Simulation summary

Crystal, Symmetry, Case, Method, Result
tetragonal ordered HfIrCoGa0.5Al0.5, P-4m2, -, TM, density of states within about 0.2 eV of the Fermi energy 0.270 states/eV per atom; spin polarisation near the Fermi level 99.41 %; maximum atom-resolved spin moment 1.070 μ_B
HfS, P63/mmc, -, r2SCAN meta-GGA, density of states within about 0.2 eV of the Fermi energy 0.279 states/eV per atom; mean magnitude of the group velocity on the Fermi surface 5.305 10⁵ m/s
rhombohedral GaMn3Hf2, R-3m, biaxially strained by -0.5% in the (0001) plane, DFT (PBEsol), density of states within about 0.2 eV of the Fermi energy 0.940 states/eV per atom; energy relative to the unstrained structure 0.797 meV atom⁻¹; ⟨σ_∥⟩ (tension positive) -1.939 GPa
tetragonal CrB, I41/amd, under 5 GPa, LAK, density of states within about 0.2 eV of the Fermi energy 0.474 states/eV per atom